First-principles data

Crystal & Space group & Theory & Remark & Result & measured \\
\hline
Ba$_2$Zr$_2$Al$_7$ intermetallic & #164 & DFT (r2SCAN) & - & calculated density 3.33 g/cm³; energy above the convex hull of competing phases 113 meV atom⁻¹; cohesive energy E$_c$ 4.04 eV/atom; Fermi-level density of states 0.52 per eV per atom & - \\
amorphous Sb23Te77 & - & r2SCAN+rVV10 & a learned potential made the glass & mass density (ρ) 5.894 g/cm³; modulus of elasticity in tension 21.786 GPa; average coordination number 2.569; average bond length d$_{avg}$ 2.914 Å; energy of formation ΔE$_f$ 0.043 eV/atom & - \\
cesium magnesium mercury telluride (Cs$_4$Mg$_3$Hg$_3$Te$_8$) & #5 & r2SCAN+rVV10 & - & calculated density 5.46 g/cm³; cohesive energy E$_c$ 2.64 eV/atom & - \\
B$_{22}$Fe$_{71}$Zr$_7$ metallic glass & - & DFT (r2SCAN) & a learned potential made the glass & mass density (ρ) 7.25 g/cm³ & - \\
strontium ruthenium silicide (SrRuSi$_2$) & #11 & DFT (r2SCAN) & - & calculated density 5.28 g/cm³; energy above the convex hull of competing phases 18 meV atom⁻¹; cohesive energy E$_c$ 4.97 eV/atom; Fermi-level density of states 0.38 per eV per atom & - \\
Sr$_3$NiCu$_2$ intermetallic & #12 & DFT (r2SCAN) & - & calculated density 4.53 g/cm³; cohesive energy E$_c$ 2.98 eV/atom; Fermi-level density of states 0.468 per eV per atom & - \\
calcium tantalum oxide (Ca$_2$Ta$_2$O$_7$) & #4 & DFT (r2SCAN) & - & calculated density 6.55 g/cm³; energy above the convex hull of competing phases -9 meV atom⁻¹; cohesive energy E$_c$ 6.96 eV/atom & - \\
a-(P$_2$O$_5$)$_{0.4}$(Al$_2$O$_3$)$_{0.2}$(Na$_2$O)$_{0.35}$(K$_2$O)$_{0.05}$ & - & r2SCAN+rVV10 & a learned potential made the glass & mass density (ρ) 2.59 g/cm³ & - \\
a-Zn$_{0.65}$Ge$_{0.25}$W$_{0.1}$O$_{1.45}$ & - & r2SCAN+rVV10 & a learned potential made the glass & mass density (ρ) 5.418 g/cm³; modulus of elasticity in tension 76.2 GPa; mean coordination of the cations 4.34; average bond length d$_{avg}$ 1.914 Å; energy of formation ΔE$_f$ -1.76 eV/atom & - \\
Sr$_5$CaGeO$_8$ & #71 & DFT (r2SCAN) & - & calculated density 4.618 g/cm³; mean NN distance 2.242 Å; lattice parameter along the a axis 6.956 Å; unit cell dimension b 7.093 Å; c-axis lattice parameter 9.895 Å; average nearest-neighbor distance around Ca (CN = 6) 2.458 Å & - \\
KTh$_2$(PO$_4$)$_3$ & #167 & DFT (r2SCAN) & - & calculated density 4.13 g/cm³; energy above the convex hull of competing phases 53 meV atom⁻¹; cohesive energy E$_c$ 6.25 eV/atom & KTh2(PO4)3 (monoclinic, Cc): density 5.451 g/cm³ (X-ray diffraction) \\
dysprosium oxide (Dy$_2$O$_3$) & #166 & DFT (r2SCAN) & - & calculated density 9.20 g/cm³; energy above the convex hull of competing phases 78 meV atom⁻¹ & Dy2O3 (bcc, Ia-3): density 8.15 g/cm³ \\
amorphous Si68Al32 oxide & - & a learned potential & - & mass density (ρ) 2.340 g/cm³; number density of atoms 70.006 atoms/nm³; average cation CN 4.045 & - \\
a-Hf$_{0.69}$Al$_{0.26}$Si$_{0.05}$O$_x$N$_y$ (N/(N+O) = 0.3) & - & r2SCAN+rVV10 & a learned potential made the glass & mass density (ρ) 8.136 g/cm³; modulus of elasticity in tension 153.173 GPa; mean coordination of the cations 5.554; average bond length d$_{avg}$ 2.052 Å; energy of formation ΔE$_f$ -2.934 eV/atom & - \\
magnesium nickel carbide (Mg$_2$Ni$_4$C) & #141 & DFT (r2SCAN) & - & calculated density 6.05 g/cm³; energy above the convex hull of competing phases 40 meV atom⁻¹; cohesive energy E$_c$ 4.36 eV/atom; Fermi-level density of states 0.53 per eV per atom & - \\
scandium titanium tungsten nitride (Sc$_3$Ti$_4$WN$_8$) & #166 & DFT (r2SCAN) & - & calculated density 6.39 g/cm³; cohesive energy E$_c$ 6.62 eV/atom; Fermi-level density of states 0.39 per eV per atom & - \\
Mg$_2$Ga$_2$Sn$_3$ intermetallic & #2 & DFT-PBEsol & - & calculated density 5.552 g/cm³; mean NN distance 2.852 Å; lattice parameter along the a axis 3.374 Å; unit cell dimension b 6.432 Å; c-axis lattice parameter 8.228 Å & - \\
amorphous Ge25Te49.5Se25.5 & - & a learned potential & - & mass density (ρ) 4.893 g/cm³; number density of atoms 29.043 atoms/nm³; average coordination number 2.581 & - \\
a-Ga$_{0.65}$In$_{0.27}$Zn$_{0.08}$O$_{1.46}$ & - & r2SCAN+rVV10 & a learned potential made the glass & mass density (ρ) 5.82 g/cm³ & - \\
nickel beryllium silicide (Ni$_3$BeSi$_4$) & #2 & DFT (r2SCAN) & - & calculated density 5.19 g/cm³; energy above the convex hull of competing phases 60 meV atom⁻¹; cohesive energy E$_c$ 4.93 eV/atom; Fermi-level density of states 0.19 per eV per atom & - \\
amorphous Al49Si40Sr11 oxynitride with 6% N & - & a learned potential & - & mass density (ρ) 2.842 g/cm³; number density of atoms 74.746 atoms/nm³; average cation CN 4.456 & - \\
YCuZn intermetallic & #62 & DFT (r2SCAN) & - & calculated density 6.50 g/cm³; energy above the convex hull of competing phases 1 meV atom⁻¹; cohesive energy E$_c$ 3.51 eV/atom; Fermi-level density of states 0.63 per eV per atom & - \\
Al$_7$Ni$_{60}$Ti$_{33}$ metallic glass & - & DFT (r2SCAN) & a learned potential made the glass & mass density (ρ) 6.956 g/cm³; average coordination number 12.3; average bond length d$_{avg}$ 2.619 Å; energy of formation ΔE$_f$ -0.349 eV/atom & - \\
Li4Si2H & C2/m & DFT (r2SCAN) & - & calculated density 1.54 g/cm³; energy above the convex hull of competing phases -3 meV atom⁻¹; cohesive energy E$_c$ 2.88 eV/atom; Fermi-level density of states 0.07 per eV per atom & - \\
KTaB2O6 & Pmn21 & DFT (r2SCAN) & - & calculated density 4.16 g/cm³ & - \\
HfZr3Pd4Ge4 & Pm & DFT (r2SCAN) & - & calculated density 9.487 g/cm³; mean NN distance 2.617 Å; lattice parameter along the a axis 6.696 Å; unit cell dimension b 3.953 Å; c-axis lattice parameter 7.726 Å; cell angle beta (conventional cell) 90.03 deg & - \\
magnesium nickel manganese fluoride (MgNiMnF$_6$) & #113 & r2SCAN+U & - & calculated density 3.97 g/cm³; energy above the convex hull of competing phases 7 meV atom⁻¹ & - \\
NiRh$_3$Zn$_4$ intermetallic & #123 & DFT (r2SCAN) & - & calculated density 10.12 g/cm³; energy above the convex hull of competing phases 4 meV atom⁻¹; cohesive energy E$_c$ 3.73 eV/atom; Fermi-level density of states 0.42 per eV per atom & - \\
silver indium zirconium telluride (AgInZrTe$_4$) & #6 & r2SCAN+rVV10 & - & calculated density 6.08 g/cm³; energy above the convex hull of competing phases 52 meV atom⁻¹; cohesive energy E$_c$ 3.70 eV/atom; Fermi-level density of states 0.03 per eV per atom & - \\
Cu$_{25}$Nb$_{18.8}$Ni$_{18.8}$Ti$_{18.8}$Zr$_{18.8}$ metallic glass & - & DFT (r2SCAN) & a learned potential made the glass & mass density (ρ) 7.41 g/cm³ & - \\
Ca2Au2AsP & C2/m & DFT-PBEsol & - & calculated density 7.638 g/cm³; mean NN distance 2.671 Å; lattice parameter along the a axis 17.36 Å; unit cell dimension b 4.309 Å; c-axis lattice parameter 7.461 Å; cell angle beta (conventional cell) 115.4 deg & - \\
Ni2Pd8Ag & C2/m & DFT (r2SCAN) & - & calculated density 11.2 g/cm³ & - \\